K12SiTe3F10 (Im-3m, cubic), (1 1 0) face | DD-RSH-CAM, as a correction to r2SCAN | ionisation energy of the most stable surface (DD-RSH-CAM): 3.66 eV | surface DD-RSH-CAM electron affinity: -1.26 eV